Calculated properties

| compound | method | remark | result |
|---|---|---|---|
| non-crystalline Sb₂₂As₁₉Se₅₉ | r2SCAN+rVV10 | a learned potential made the glass | isochoric specific heat capacity from harmonic phonons at 500 K 0.280 J/(g K); isochoric specific heat capacity from harmonic phonons at 600 K 0.282 J/(g K) |
| non-crystalline 88.7Ta₂O₅-11.3HfO₂ (mol%) | r2SCAN+rVV10 | a learned potential made the glass | isochoric specific heat capacity from harmonic phonons at 500 K 0.345 J/(g K); isochoric specific heat capacity from harmonic phonons at 600 K 0.358 J/(g K) |
| non-crystalline 52.7Al₂O₃-26BaO-21.4HfO₂ (mol%) | r2SCAN+rVV10 | a learned potential made the glass | isochoric specific heat capacity from harmonic phonons at 500 K 0.586 J/(g K); isochoric specific heat capacity from harmonic phonons at 600 K 0.612 J/(g K) |
| non-crystalline 82SiO₂-10GeO₂-8CaO (mol%) | r2SCAN+rVV10 | a learned potential made the glass; the cells have voids | isochoric specific heat capacity from harmonic phonons at 500 K 0.902 J/(g K); isochoric specific heat capacity from harmonic phonons at 600 K 0.959 J/(g K) |
| a-Co₇₁P₁₇Nb₁₂ | r²SCAN | a learned potential made the glass | isochoric specific heat capacity from harmonic phonons at 100 K 0.225 J/(g K); isochoric specific heat capacity from harmonic phonons at 150 K 0.306 J/(g K); isochoric specific heat capacity from harmonic phonons at 200 K 0.349 J/(g K); isochoric specific heat capacity from harmonic phonons at 250 K 0.374 J/(g K); isochoric specific heat capacity from harmonic phonons at 300 K 0.389 J/(g K); isochoric specific heat capacity from harmonic phonons at 400 K 0.405 J/(g K) |
| non-crystalline B₄₆N₂₇H₂₇ (ρ = 2.744 g/cm³) | r2SCAN+rVV10 | a learned potential made the glass; the glass is under strong stress | isochoric specific heat capacity from harmonic phonons at 500 K 1.55 J/(g K); isochoric specific heat capacity from harmonic phonons at 600 K 1.77 J/(g K) |
| non-crystalline 72.6SiO₂-19.1K₂O-8.3B₂O₃ (mol%) | r2SCAN+rVV10 | a learned potential made the glass | isochoric specific heat capacity from harmonic phonons at 100 K 0.337 J/(g K); isochoric specific heat capacity from harmonic phonons at 150 K 0.472 J/(g K); isochoric specific heat capacity from harmonic phonons at 200 K 0.581 J/(g K); isochoric specific heat capacity from harmonic phonons at 250 K 0.671 J/(g K); isochoric specific heat capacity from harmonic phonons at 300 K 0.747 J/(g K); isochoric specific heat capacity from harmonic phonons at 400 K 0.863 J/(g K) |
| non-crystalline Si₀.₇₈Al₀.₂₂O₀.₅₈₂N₀.₈₇₂ | r2SCAN+rVV10 | a learned potential made the glass | isochoric specific heat capacity from harmonic phonons at 500 K 0.969 J/(g K); isochoric specific heat capacity from harmonic phonons at 600 K 1.04 J/(g K) |
| non-crystalline Si₆C₇₈H₁₆ (ρ = 2.163 g/cm³) | r2SCAN+rVV10 | a learned potential made the glass | isochoric specific heat capacity from harmonic phonons at 500 K 1.32 J/(g K); isochoric specific heat capacity from harmonic phonons at 600 K 1.49 J/(g K) |
| non-crystalline B₄₅N₂₉H₂₆ (ρ = 2.031 g/cm³) | r2SCAN+rVV10 | a learned potential made the glass | isochoric specific heat capacity from harmonic phonons at 100 K 0.204 J/(g K); isochoric specific heat capacity from harmonic phonons at 150 K 0.400 J/(g K); isochoric specific heat capacity from harmonic phonons at 200 K 0.614 J/(g K); isochoric specific heat capacity from harmonic phonons at 250 K 0.830 J/(g K); isochoric specific heat capacity from harmonic phonons at 300 K 1.03 J/(g K); isochoric specific heat capacity from harmonic phonons at 400 K 1.38 J/(g K) |
| a-Fe₇₄Sn₂₆ | r²SCAN | a learned potential made the glass; some cells are partly ordered | isochoric specific heat capacity from harmonic phonons at 100 K 0.220 J/(g K); isochoric specific heat capacity from harmonic phonons at 150 K 0.275 J/(g K); isochoric specific heat capacity from harmonic phonons at 200 K 0.302 J/(g K); isochoric specific heat capacity from harmonic phonons at 250 K 0.316 J/(g K); isochoric specific heat capacity from harmonic phonons at 300 K 0.324 J/(g K); isochoric specific heat capacity from harmonic phonons at 400 K 0.333 J/(g K) |
| non-crystalline W₅₀Si₂₀N₃₀ | r²SCAN | a learned potential made the glass | isochoric specific heat capacity from harmonic phonons at 500 K 0.224 J/(g K); isochoric specific heat capacity from harmonic phonons at 600 K 0.230 J/(g K) |
| amorphous Hf54Zr46 oxide | r2SCAN+rVV10 | a learned potential made the glass | isochoric specific heat capacity from harmonic phonons at 100 K 0.134 J/(g K); isochoric specific heat capacity from harmonic phonons at 150 K 0.205 J/(g K); isochoric specific heat capacity from harmonic phonons at 200 K 0.261 J/(g K); isochoric specific heat capacity from harmonic phonons at 250 K 0.302 J/(g K); isochoric specific heat capacity from harmonic phonons at 300 K 0.333 J/(g K); isochoric specific heat capacity from harmonic phonons at 400 K 0.371 J/(g K) |
| non-crystalline Ge₄₃Si₁₉Te₃₈ | r2SCAN+rVV10 | a learned potential made the glass | isochoric specific heat capacity from harmonic phonons at 500 K 0.286 J/(g K); isochoric specific heat capacity from harmonic phonons at 600 K 0.288 J/(g K) |
| non-crystalline 13La₂O₃–24B₂O₃–10SiO₂–53MgO (mol%) | r2SCAN+rVV10 | a learned potential made the glass | isochoric specific heat capacity from harmonic phonons at 500 K 0.756 J/(g K); isochoric specific heat capacity from harmonic phonons at 600 K 0.796 J/(g K) |
| amorphous Sb27S73 | r2SCAN+rVV10 | a learned potential made the glass | isochoric specific heat capacity from harmonic phonons at 500 K 0.427 J/(g K); isochoric specific heat capacity from harmonic phonons at 600 K 0.432 J/(g K) |
| non-crystalline C₅₇Si₂₈O₁₀H₅ (ρ = 2.458 g/cm³) | r2SCAN+rVV10 | a learned potential made the glass | isochoric specific heat capacity from harmonic phonons at 500 K 1.09 J/(g K); isochoric specific heat capacity from harmonic phonons at 600 K 1.18 J/(g K) |
| non-crystalline 74.2SiO₂-20.8Al₂O₃-5Li₂O (mol%) | r2SCAN+rVV10 | a learned potential made the glass; the cells have voids | isochoric specific heat capacity from harmonic phonons at 500 K 1.01 J/(g K); isochoric specific heat capacity from harmonic phonons at 600 K 1.08 J/(g K) |
| amorphous Ge40As17Se43 | r2SCAN+rVV10 | a learned potential made the glass | isochoric specific heat capacity from harmonic phonons at 500 K 0.323 J/(g K); isochoric specific heat capacity from harmonic phonons at 600 K 0.325 J/(g K) |
| non-crystalline Ge₃₉S₆₁ | r2SCAN+rVV10 | a learned potential made the glass | isochoric specific heat capacity from harmonic phonons at 100 K 0.274 J/(g K); isochoric specific heat capacity from harmonic phonons at 150 K 0.360 J/(g K); isochoric specific heat capacity from harmonic phonons at 200 K 0.413 J/(g K); isochoric specific heat capacity from harmonic phonons at 250 K 0.445 J/(g K); isochoric specific heat capacity from harmonic phonons at 300 K 0.465 J/(g K); isochoric specific heat capacity from harmonic phonons at 400 K 0.488 J/(g K) |
| amorphous Al54Y32Sr14 oxide | r2SCAN+rVV10 | a learned potential made the glass | isochoric specific heat capacity from harmonic phonons at 500 K 0.676 J/(g K); isochoric specific heat capacity from harmonic phonons at 600 K 0.704 J/(g K) |
| amorphous Si90B10 oxynitride with 90% N | r2SCAN+rVV10 | a learned potential made the glass | isochoric specific heat capacity from harmonic phonons at 100 K 0.160 J/(g K); isochoric specific heat capacity from harmonic phonons at 150 K 0.311 J/(g K); isochoric specific heat capacity from harmonic phonons at 200 K 0.456 J/(g K); isochoric specific heat capacity from harmonic phonons at 250 K 0.585 J/(g K); isochoric specific heat capacity from harmonic phonons at 300 K 0.695 J/(g K); isochoric specific heat capacity from harmonic phonons at 400 K 0.863 J/(g K) |
| amorphous Ge32Se39Te29 | r2SCAN+rVV10 | a learned potential made the glass | isochoric specific heat capacity from harmonic phonons at 100 K 0.197 J/(g K); isochoric specific heat capacity from harmonic phonons at 150 K 0.231 J/(g K); isochoric specific heat capacity from harmonic phonons at 200 K 0.247 J/(g K); isochoric specific heat capacity from harmonic phonons at 250 K 0.256 J/(g K); isochoric specific heat capacity from harmonic phonons at 300 K 0.261 J/(g K); isochoric specific heat capacity from harmonic phonons at 400 K 0.267 J/(g K) |
| non-crystalline 76.5SiO₂-23.5B₂O₃ (mol%) | r2SCAN+rVV10 | a learned potential made the glass | isochoric specific heat capacity from harmonic phonons at 100 K 0.289 J/(g K); isochoric specific heat capacity from harmonic phonons at 150 K 0.438 J/(g K); isochoric specific heat capacity from harmonic phonons at 200 K 0.567 J/(g K); isochoric specific heat capacity from harmonic phonons at 250 K 0.679 J/(g K); isochoric specific heat capacity from harmonic phonons at 300 K 0.777 J/(g K); isochoric specific heat capacity from harmonic phonons at 400 K 0.931 J/(g K) |
| non-crystalline 56SiO₂-27.5TiO₂-9.9La₂O₃-6.6ZrO₂ (mol%) | r2SCAN+rVV10 | a learned potential made the glass | isochoric specific heat capacity from harmonic phonons at 100 K 0.219 J/(g K); isochoric specific heat capacity from harmonic phonons at 150 K 0.334 J/(g K); isochoric specific heat capacity from harmonic phonons at 200 K 0.426 J/(g K); isochoric specific heat capacity from harmonic phonons at 250 K 0.499 J/(g K); isochoric specific heat capacity from harmonic phonons at 300 K 0.558 J/(g K); isochoric specific heat capacity from harmonic phonons at 400 K 0.641 J/(g K) |
| non-crystalline Si₄₄H₃₀C₁₉O₇ (ρ = 2.209 g/cm³) | r2SCAN+rVV10 | a learned potential made the glass | isochoric specific heat capacity from harmonic phonons at 500 K 1.13 J/(g K); isochoric specific heat capacity from harmonic phonons at 600 K 1.21 J/(g K) |
| non-crystalline Zr₀.₅₈Hf₀.₄₂O₁.₄₅₅N₀.₃₆₄ | r2SCAN+rVV10 | a learned potential made the glass | isochoric specific heat capacity from harmonic phonons at 100 K 0.138 J/(g K); isochoric specific heat capacity from harmonic phonons at 150 K 0.211 J/(g K); isochoric specific heat capacity from harmonic phonons at 200 K 0.268 J/(g K); isochoric specific heat capacity from harmonic phonons at 250 K 0.311 J/(g K); isochoric specific heat capacity from harmonic phonons at 300 K 0.341 J/(g K); isochoric specific heat capacity from harmonic phonons at 400 K 0.381 J/(g K) |
| amorphous Si64B36 oxynitride with 64% N | r2SCAN+rVV10 | a learned potential made the glass | isochoric specific heat capacity from harmonic phonons at 100 K 0.195 J/(g K); isochoric specific heat capacity from harmonic phonons at 150 K 0.350 J/(g K); isochoric specific heat capacity from harmonic phonons at 200 K 0.495 J/(g K); isochoric specific heat capacity from harmonic phonons at 250 K 0.625 J/(g K); isochoric specific heat capacity from harmonic phonons at 300 K 0.738 J/(g K); isochoric specific heat capacity from harmonic phonons at 400 K 0.916 J/(g K) |
| non-crystalline Sb₄₉Te₂₉Se₂₂ | r2SCAN+rVV10 | a learned potential made the glass | isochoric specific heat capacity from harmonic phonons at 500 K 0.217 J/(g K); isochoric specific heat capacity from harmonic phonons at 600 K 0.217 J/(g K) |
| non-crystalline Ge₂₂Sb₁₃S₄₄Se₂₁ | r2SCAN+rVV10 | a learned potential made the glass | isochoric specific heat capacity from harmonic phonons at 500 K 0.385 J/(g K); isochoric specific heat capacity from harmonic phonons at 600 K 0.389 J/(g K) |
| non-crystalline Si₀.₇₁B₀.₂₁Ca₀.₀₈O₁.₃₂N₀.₃₃ | r2SCAN+rVV10 | a learned potential made the glass | isochoric specific heat capacity from harmonic phonons at 500 K 0.994 J/(g K); isochoric specific heat capacity from harmonic phonons at 600 K 1.06 J/(g K) |
| amorphous Si50K30P15Na5 oxide | r2SCAN+rVV10 | a learned potential made the glass | isochoric specific heat capacity from harmonic phonons at 100 K 0.339 J/(g K); isochoric specific heat capacity from harmonic phonons at 150 K 0.473 J/(g K); isochoric specific heat capacity from harmonic phonons at 200 K 0.579 J/(g K); isochoric specific heat capacity from harmonic phonons at 250 K 0.666 J/(g K); isochoric specific heat capacity from harmonic phonons at 300 K 0.737 J/(g K); isochoric specific heat capacity from harmonic phonons at 400 K 0.846 J/(g K) |